First-principles data

formula & space group & functional & result \\
\hline
BaTaO3 & Pm-3m & r²SCAN & unit cell volume 68.50 Å³; number of atoms in the cell 5 \\
hexagonal ScAlGe & #189 & OFR2 & cell volume 158.4 Å³; number of atoms in the cell 9 \\